First-principles data

At the r2SCAN+rVV10 level, Cr₃Te₄ [No. 164] (remark: the magnetic order is undecided) shows a magnetic moment per formula unit of 10.0 μB.
At the r²SCAN level, AgScIr2O6 [P-1] shows a magnetic moment per formula unit of 0.00 μB.
According to r²SCAN, NaNb3Bi2 [P4/mmm] has a magnetic moment per formula unit of 0.00 μB.
At the r²SCAN level, Ga2Sn [I41/amd] shows a magnetic moment per formula unit of 0.00 μB.
At the HSEsol level, Ag₂CdGeTe₄ [No. 82] shows a magnetic moment per formula unit of 0.00 μB.
At the HSE06 level, MnO₂ [No. 58] shows a magnetic moment per formula unit of 0.00 μB.
According to r²SCAN, Rh₂WO₆ [No. 162] has a magnetic moment per formula unit of 0.00 μB.
According to PBEsol, B20 NiSi [P213] has a magnetic moment per formula unit of 0.00 μB.
At the r2SCAN+rVV10 level, tetragonal NbO(PO₄) shows a magnetic moment per formula unit of 0.00 μB.
According to PBE, full-Heusler LuPd₂Sn has a magnetic moment per formula unit of 0.00 μB.
At the r2SCAN+rVV10 level, Fe3Zn [R-3m] (remark: another spin order may be lower) shows a magnetic moment per formula unit of 7.73 μB.
According to r²SCAN, Sc3Mo2Tl2B8 [P-6m2] has a magnetic moment per formula unit of 0.00 μB.